Si-II by DFT-LDA -> unit-cell volume (4 atoms) 59.64 Å³
In4GaB2P7 [Imm2] by GGA-PBEsol -> unit-cell volume (Z = 2) 557.8 Å³